Simulation summary

We ran r2SCAN with spin–orbit coupling on electrons in the conduction band of Ge3Si2O(PO4)6 [P-31c, No. 163] and found that its Seebeck coefficient S at T = 900 K and doping concentration 1e+18 cm⁻³ is -582 uV/K, its Seebeck coefficient S at T = 900 K and doping concentration 1e+19 cm⁻³ is -385 uV/K, its Seebeck coefficient S at T = 900 K and doping concentration 1e+20 cm⁻³ is -195 uV/K and its Seebeck coefficient S at T = 900 K and doping concentration 1e+21 cm⁻³ is -41 uV/K. We ran HSE06 with spin–orbit coupling on free holes in GeO [Pca2_1, No. 29] and found that its Seebeck coefficient S at T = 900 K and doping concentration 1e+18 cm⁻³ is 633 uV/K, its Seebeck coefficient S at T = 900 K and doping concentration 1e+19 cm⁻³ is 435 uV/K, its Seebeck coefficient S at T = 900 K and doping concentration 1e+20 cm⁻³ is 240 uV/K and its Seebeck coefficient S at T = 900 K and doping concentration 1e+21 cm⁻³ is 81 uV/K.